Simulation summary

At the DFT-PBEsol level, barium lithium fluoride (Pm-3m, No. 221) (at 2 GPa) shows a min. optical phonon freq. at Γ (imag. as negative) of 141.9 cm⁻¹, a lattice thermal conductivity at 300 K, averaged over x, y and z of 3.482 W m-1 K-1 and an average lattice thermal conductivity of the isotopically pure crystal at 300 K of 3.494 W m-1 K-1.
At the CHGNet 0.3.0 (machine-learned potential) level, hcp Hf (P63/mmc) shows a min. optical phonon freq. at Γ (imag. as negative) of 35.05 cm⁻¹.
According to DFT-PBEsol, antifluorite dilithium selenide (Fm-3m, No. 225) (at 6 GPa) has a min. optical phonon freq. at Γ (imag. as negative) of 358.7 cm⁻¹, a lattice thermal conductivity at 300 K, averaged over x, y and z of 25.51 W m-1 K-1 and an average lattice thermal conductivity of the isotopically pure crystal at 300 K of 31.14 W m-1 K-1.
According to DFT (r2SCAN), Zr2Ag (I4/mmm, No. 139) has a min. optical phonon freq. at Γ (imag. as negative) of 115.6 cm⁻¹, a basal-plane ρe-ph at 300 K of 27.79 uOhm cm, a ρc (phonon-limited, 300 K) of 21.50 uOhm cm, an electron-phonon coupling parameter of 0.331 and a conduction-electron mean free path at 300 K of 7.692 nm.
At the DFT-PBEsol level, SrHgO2 (R-3m, No. 166) shows a min. optical phonon freq. at Γ (imag. as negative) of 91.72 cm⁻¹, a one-third of the trace of the high-frequency dielectric tensor of 3.849, a phonon thermal conductivity perpendicular to the c-axis at 300 K of 9.313 W m-1 K-1, a zero-frequency electronic refractive index (directional average) of 1.962 and an extraordinary minus ordinary refractive index of 0.302.
At the PET-OMAD-S (machine-learned potential) level, MoSiC2 (R3m) shows a min. optical phonon freq. at Γ (imag. as negative) of 144.5 cm⁻¹.
At the DFT-PBEsol level, PbFCl-type CaFCl (+3% biaxial strain in the (001) plane) shows a min. optical phonon freq. at Γ (imag. as negative) of 117.1 cm⁻¹, a lattice thermal conductivity at 300 K, averaged over x, y and z of 2.272 W m-1 K-1, a phonon thermal conductivity perpendicular to the c-axis at 300 K of 2.542 W m-1 K-1, a κL along the c axis at 300 K of 1.731 W m-1 K-1 and an average lattice thermal conductivity of the isotopically pure crystal at 300 K of 2.285 W m-1 K-1.
At the DFT-PBE level, Cd2ZnTe3 (Cm, No. 8) shows a min. optical phonon freq. at Γ (imag. as negative) of 28.66 cm⁻¹.
At the DFT-PBEsol level, ScInN2 (P4/mmm) (-3% biaxial strain in the (001) plane, other dimensions held) shows a min. optical phonon freq. at Γ (imag. as negative) of 161.0 cm⁻¹.
According to DFT (r2SCAN), IrRhCu2 (P3m1, No. 156) has a min. optical phonon freq. at Γ (imag. as negative) of 79.20 cm⁻¹.
According to DFT-PBEsol, CaZn2As2 (P-3m1, No. 164) has a min. optical phonon freq. at Γ (imag. as negative) of 60.96 cm⁻¹, a lattice thermal conductivity at 300 K, averaged over x, y and z of 4.516 W m-1 K-1, a phonon thermal conductivity perpendicular to the c-axis at 300 K of 5.363 W m-1 K-1, a κL along the c axis at 300 K of 2.822 W m-1 K-1 and an average lattice thermal conductivity of the isotopically pure crystal at 300 K of 4.561 W m-1 K-1.
At the DFT-PBEsol level, rhombohedral tetraaluminium tricarbide (+0.75% uniaxial strain along [0001]) shows a min. optical phonon freq. at Γ (imag. as negative) of 166.8 cm⁻¹, a lattice thermal conductivity at 300 K, averaged over x, y and z of 25.47 W m-1 K-1, a phonon thermal conductivity perpendicular to the c-axis at 300 K of 26.45 W m-1 K-1, a κL along the c axis at 300 K of 23.51 W m-1 K-1 and an average lattice thermal conductivity of the isotopically pure crystal at 300 K of 25.52 W m-1 K-1.
According to PET-OMAD-S (machine-learned potential), NaNCO (R3m, No. 160) has a min. optical phonon freq. at Γ (imag. as negative) of 111.8 cm⁻¹.
According to PET-MAD-S 1.6 (machine-learned potential), CdSnS2 (R3m, No. 160) (on the lattice of CdZnS2) has a min. optical phonon freq. at Γ (imag. as negative) of 20.18 cm⁻¹.
According to GFN1-xTB (tight binding), 2H-SiC (P63mc) (-2.25% biaxial strain in the (10-10) plane) has a min. optical phonon freq. at Γ (imag. as negative) of 226.0 cm⁻¹.
At the DFT (r2SCAN) level, hcp Re (P63/mmc) (-1.2% biaxial strain in the (0001) plane) shows a min. optical phonon freq. at Γ (imag. as negative) of 51.68 cm⁻¹.
At the DFT (r2SCAN) level, HfZr2TiN4 (P4/mmm, No. 123) shows a min. optical phonon freq. at Γ (imag. as negative) of 166.9 cm⁻¹.
According to CHGNet 0.3.0 (machine-learned potential), rutile germanium oxide (-1.2% biaxial strain in the (001) plane) has a min. optical phonon freq. at Γ (imag. as negative) of 121.4 cm⁻¹.
According to Stillinger-Weber (force field), wurtzite cadmium(II) sulfide has a min. optical phonon freq. at Γ (imag. as negative) of 96.48 cm⁻¹.
According to MACE-MPA-0 (machine-learned potential), Au2InSn (P-6m2, No. 187) has a min. optical phonon freq. at Γ (imag. as negative) of 48.19 cm⁻¹.
According to DFT-PBEsol, CsSnAs (P63mc) has a min. optical phonon freq. at Γ (imag. as negative) of 35.37 cm⁻¹.
At the MACE-MPA-0 (machine-learned potential) level, TaNbC (P3m1, No. 156) shows a min. optical phonon freq. at Γ (imag. as negative) of 133.2 cm⁻¹.
According to DFT-PBEsol, TiTaAl2 (I4/mmm, No. 139) has a min. optical phonon freq. at Γ (imag. as negative) of 135.8 cm⁻¹, a basal-plane ρe-ph at 300 K of 18.75 uOhm cm, a ρc (phonon-limited, 300 K) of 18.92 uOhm cm, an electron-phonon coupling parameter of 0.443 and a conduction-electron mean free path at 300 K of 6.455 nm.
According to PET-OMAD-S (machine-learned potential), TiAl3-type TaGa3 (+1% biaxial strain in the (001) plane) has a min. optical phonon freq. at Γ (imag. as negative) of 85.19 cm⁻¹.
At the DFT-PBE level, HfZrCAs (P4/mmm) shows a min. optical phonon freq. at Γ (imag. as negative) of -71.74 cm⁻¹.
At the DFT (LDA) level, cubic strontium difluoride (Fm-3m, No. 225) (-2.4% biaxial strain in the (001) plane) shows a min. optical phonon freq. at Γ (imag. as negative) of 259.9 cm⁻¹.
At the PET-MAD-S 1.6 (machine-learned potential) level, InGaAsSb (Pmm2, No. 25) shows a min. optical phonon freq. at Γ (imag. as negative) of 57.81 cm⁻¹.
According to DFT-PBEsol, Ga6PN5 (P31m, No. 157) (+1.5% biaxial strain in the (0001) plane, other dimensions held) has a min. optical phonon freq. at Γ (imag. as negative) of 121.1 cm⁻¹.
According to DFT-PBEsol, ZnPt (P-6m2, No. 187) (on the lattice of LiPt) has a min. optical phonon freq. at Γ (imag. as negative) of 117.1 cm⁻¹, a basal-plane ρe-ph at 300 K of 5.955 uOhm cm, a ρc (phonon-limited, 300 K) of 3.670 uOhm cm and a conduction-electron mean free path at 300 K of 16.35 nm.
At the PBE+D2 level, L12 scandium trialuminide shows a min. optical phonon freq. at Γ (imag. as negative) of 214.1 cm⁻¹.
At the SevenNet-l3i5 (machine-learned potential) level, BaHgO2 (R-3m) shows a min. optical phonon freq. at Γ (imag. as negative) of 71.70 cm⁻¹.
According to PET-OMAD-S (machine-learned potential), GaBP2 (P-4m2) has a min. optical phonon freq. at Γ (imag. as negative) of 82.19 cm⁻¹, a lattice thermal conductivity at 300 K, averaged over x, y and z of 43.94 W m-1 K-1, a phonon thermal conductivity perpendicular to the c-axis at 300 K of 51.28 W m-1 K-1, a κL along the c axis at 300 K of 29.23 W m-1 K-1 and an average lattice thermal conductivity of the isotopically pure crystal at 300 K of 46.44 W m-1 K-1.